| Compound | Space group | Functional | Remark | Result |
|---|---|---|---|---|
| C16 RhZr₂ | - | HISS | - | conventional cell volume 239.7 Å³; number of formula units Z 4 |
| orthorhombic Ga₄N₃As | Pmm2 | HSE06 | - | conventional cell volume (8 atoms) 109.3 Å³; volume per atom 13.66 Å³ |
| TiSi | Cmmm | AM05 | - | conventional cell volume 56.01 Å³; number of atoms in the cell 4; volume per atom 14.00 Å³ |
| Pb3SnO | Pm-3m | LAK | - | conventional cell volume 139.6 Å³; number of atoms in the cell 5; volume per atom 27.93 Å³ |
| rhombohedral SnGe₃SSe₃ | R3m | SevenNet-0 (machine-learned potential) | doubtful: it relaxed to a cell whose proportions differ from the given one's by over 8% | conventional cell volume (hexagonal axes) 620.7 Å³; number of formula units Z 3 |
| Na4PaF10 | P4/m | r2SCAN | - | conventional cell volume 401.1 Å³; number of atoms in the cell 30 |
| orthorhombic InBAl₂N₄ | Pmm2 | PBE | - | conventional cell volume 87.30 Å³; number of formula units Z 1 |
| monoclinic K₂AlInSb₂ | Cm | LDA | - | conventional cell volume 385.5 Å³; number of formula units Z 2 |
| 33R-silicon carbide | - | Vashishta (force field) | - | conventional cell volume (hexagonal axes, Z = 33) 680.4 Å³ |
| orthorhombic Ti₂NbSb | Ama2 | r2SCAN | - | conventional cell volume 286.2 Å³; number of formula units Z 4; volume per atom 17.89 Å³ |
| orthorhombic Na₂CuAlSb₂ | Ibam | r2SCAN+rVV10 | - | conventional cell volume 557.3 Å³; number of atoms in the cell 24 |
| rhombohedral VSn₂Se₆ | R-3 | rVV10 | not the ground state; doubtful | conventional cell volume (hexagonal axes, Z = 3) 673.4 Å³ |